First-principles data

Crystal  Symmetry  Case  Method  Remark  Result  measured
Bi1 Cu1 Pb1  F-43m, no. 216  -  GGA-PBEsol  -  lowest ω<sub>opt</sub>(Γ) (< 0 if imaginary) 71.15 1/cm  -
AgAlS<sub>2</sub> (silver aluminum disulfide)  P3m1, no. 156  +3% biaxial strain in the (0001) plane  GGA-PBEsol  -  lowest ω<sub>opt</sub>(Γ) (< 0 if imaginary) 49.64 1/cm; direction-averaged optical dielectric constant 7.932; direction-averaged n(0) 2.816; extraordinary minus ordinary refractive index 0.112  unstrained AgAlS2 (chalcopyrite, I-42d): refractive index = 2.3
Ge1 Hf1 Mn2 N4  Cm, no. 8  -  SevenNet-0 (machine-learned potential)  not the ground state  lowest ω<sub>opt</sub>(Γ) (< 0 if imaginary) -108.3 1/cm  -
Ba1 Ca2 Li1 Sr1  P4/mmm, no. 123  -  GGA-PBEsol  -  lowest ω<sub>opt</sub>(Γ) (< 0 if imaginary) 13.16 1/cm  -